According to HSE06 hybrid DFT, CdBe5S4Te2 [P3m1] has a theoretical direct band gap of 2.075 eV and a directionally averaged hole effective mass (harmonic mean) of 0.355 m_0.
At the DFT (PBEsol) level, Ca4RuO6 [R-3c] (-2.4% uniaxial strain along [0001], other dimensions held) shows a density of electronic states g(E) within roughly 0.4 eV on either side of the Fermi level of 0.272 states/eV per atom, a degree of spin polarisation around EF of -71.50 %, a max. atomic spin moment ms of 1.341 Bohr magnetons, an E_strain of 6.532 meV per atom and a uniaxial stress (tension positive) of -6.812 GPa.
At the r²SCAN with HSE06 band edges level, N substituting for Sn in half-Heusler zirconium nickel stannide [F-43m] (remark: further charges may be stable) shows a trap level Et − Ev (0/+1) of 0.28 eV and a trap depth Ec − Et (0/+1) of 0.30 eV.
At the SevenNet-l3i5 (machine-learned potential) level, Fe5PdPt6 [Immm] shows a volume of 14.1 Å³/atom.
At the DFT (PBEsol) level, IrBiSe [P2_13] (+1.6% uniaxial strain along [111], other dimensions held) shows a directionally averaged hole effective mass (harmonic mean) of 0.339 m_0, an E_strain of 3.484 meV per atom and a uniaxial stress (tension positive) of 3.371 GPa.
According to r2SCAN meta-GGA, TiNb2B2 [P4/mbm] has an interband ε2 at 0.5 eV of 63, an interband ε2 at 0.75 eV of 39, an interband ε2 at 1 eV of 27, an interband ε2 at 1.25 eV of 21, an interband ε2 at 1.5 eV of 18 and an interband ε2 at 2 eV of 26.
According to r2SCAN meta-GGA, NbWTi4Si2C8 [Pm] (remark: doubtful: the cell and its end members may not have kept one structure) has a WTi2SiC4–NbTi2SiC4 mixing energy (Pm endmembers as reference) of -4.774 meV per atom.
At the r²SCAN shifted to the HSE06 gap level, RbNa6BiO6 [R-3m] shows a theoretical E_onset − Eg of 0.45 eV, a photon energy hν at the 10 per micron onset of direct absorption of 3.56 eV, an optical absorption coefficient for vertical transitions at a wavelength of 589 nm of 0.00 per μm and a maximum theoretical PV efficiency for a 0.5-micrometer-thick absorber (direct absorption only) of 3.1 %.
At the r2SCAN meta-GGA level, smithite (AgAsS2) [C2/c] shows a formation energy relative to the convex hull of 11 meV per atom, a crystal binding energy relative to isolated atoms of 3.08 eV/atom and a theoretical density of 4.78 g/cm^3. In the lab, it shows a density of 4.88 g/cm³ (smithite, directly measured on mineral).
At the r2SCAN meta-GGA level, calcium dodecaboride [Fm-3m] shows a Ca 3d partial density of states at the Fermi level per eV per Ca atom of 0.031 and a B 2p partial density of states at the Fermi level per eV per B atom of 0.011.
At the HSE06 + spin-orbit coupling level, aluminium antimonide [P4_2/mnm] shows a Seebeck coefficient α at 600 K without doping of -363 uV/K and a Seebeck coefficient α at 900 K without doping of -270 uV/K.
At the r2SCAN meta-GGA level, MgHf2 [C2/m] shows a density of electronic states g(E) within roughly 0.4 eV on either side of the Fermi level of 0.583 states/eV per atom and a largest normal-mode wavenumber at the simulation cell's Brillouin-zone center of 246.6 cm⁻¹.